Computed values

When orthorhombic ordered Hf0.5Zr0.5Cr2 [#22] is calculated with r2SCAN, the free-carrier plasma frequency is 1.67 eV, the r.m.s. Fermi speed is 2.10 ×10⁵ m/s, the interconnect figure of merit ρλ is 39.7 ×10⁻¹⁶ Ω m², the smallest intraband plasma frequency is 1.47 eV, the maximum Drude plasma frequency is 2.00 eV and the electrical resistivity times electron mean free path (ρ·λ) for transport along the best axis is 28.1 ×10⁻¹⁶ Ω m².
When In(101)/single-layer PdS2 is calculated with r2SCAN+rVV10 with HSE06 band edges (remark: this method failed a lab check: a barrier's change between two contacts, against spectra), the n-type SBH is 0.442 eV and the p-type SBH is 1.795 eV.
We ran r2SCAN on rhombohedral Sr2CaPdPt8 [#166] and found that its partial DOS of Sr 4d states at E_F per eV and Sr atom is 0.12, its partial DOS of Ca 3d states at E_F per eV and Ca atom is 0.10, its partial DOS of Pd 4d states at E_F per eV and Pd atom is 0.38 and its partial DOS of Pt 5d states at E_F per eV and Pt atom is 0.73.
When tetragonal CdGa2O4 [#111] is calculated with MACE-MPA-0 (machine-learned potential), the G_VRH is 34.00 GPa, the VRH-averaged elastic modulus E is 89.60 GPa, the stiffness matrix element C11 is 108.2 GPa, the stiffness matrix element C12 is 80.14 GPa, the stiffness matrix element C13 is 58.29 GPa and the stiffness matrix element C33 is 126.8 GPa.
We ran r2SCAN on CaIr2Ge2 [P4/nmm] and found that its D(E_F) is 0.40 per eV per atom.
We ran r2SCAN on tetragonal NbBO4 [#82] and found that its nearest-neighbour B–O distance is 1.46 Å and its nearest-neighbour Nb–O distance is 1.83 Å.
When tetragonal CsNiPb4 [#140] is calculated with r2SCAN, the charge-current spin polarization P_j (majority spin positive) is 0.00 %, the smallest unscreened plasma frequency for any polarisation direction is 1.26 eV, the largest plasma energy ħω_p along any direction is 3.27 eV, the electron mean free path–resistivity product λρ_0 is 25.1 10⁻¹⁶ Ω m², the ρλ along the best axis is 18.3 10⁻¹⁶ Ω m² and the (ρλ)_max (worst axis) is 98.8 10⁻¹⁶ Ω m².
When the (310) surface of tetragonal Hf2ZrGe2 [#127] is calculated with r2SCAN, the work function Φ is 3.89 eV.
We ran r2SCAN+rVV10 on Li3PuCl7 [Cm] and found that its energy above the convex hull is 59 meV atom⁻¹, its crystal binding energy relative to isolated atoms is 3.69 eV/atom, its volumetric mass density is 3.23 g cm⁻³ and its formation energy with SOC is -2.084 eV/atom.
We ran vdW-DF3-opt2 on TiVGe2Si2 [F222] and found that its mean atomic volume is 14.3 Å³/atom.
When orthorhombic BaNb8O14 [#55] is calculated with r2SCAN, the net spin moment is 0.00 Bohr magnetons per atom.
When triclinic C36H20N10O10Pb2 [#2] is calculated with r2SCAN+rVV10, the electron DOS effective mass is 4.6 m₀, the electron effective density of states (Nc) at room temperature is 2.4e+20 cm^-3, the CB1–CB2 separation is 0.02 eV, the effective mass of a hole (m*_h) is 10 m₀, the effective hole mass for density of states calculations is 7.7 m₀ and the VB effective density of states at room temperature is 5.3e+20 cm^-3.